| compound | symmetry | theory | result |
|---|---|---|---|
| YGa2Ge2 | P-3m1, no. 164 | r²SCAN | volume of the unit cell (5 atoms) 105.3 Å³ |
| delafossite CuGaO2 | - | AM05 | conventional cell volume (hexagonal axes) 131.6 Å³; number of atoms in the cell 12 |
| AsI3 | P6_3, no. 173 | PET-OMat-S+D3(BJ) (machine-learned potential) | conventional cell volume (8 atoms) 310.2 Å³ |
| Ag2Ni3 | R-3m | EAM (force field) | unit cell volume (hexagonal axes, Z = 3) 207.5 Å³; volume per atom 13.84 Å³ |
| MoIrNi | P2_1/m, no. 11 | HSE | unit-cell volume 79.24 Å³; number of formula units Z 2 |
| BiFeO3 | P2_13, no. 198 | PBE+U | unit cell volume 273.2 Å³; number of atoms in the cell 20 |
| Ga2SbAs | P-6m2, no. 187 | r²SCAN | conventional cell volume (12 atoms) 259.2 Å³ |
| CaMgLaAg | P4mm | GGA-PBEsol | unit-cell volume (Z = 1) 110.1 Å³ |